{"compound": "ScIrRhAl", "space_group": "I-4m2", "method": "r2SCAN+SOC", "volume of the unit cell [Å³]": 118.8, "number of atoms in the cell": 8}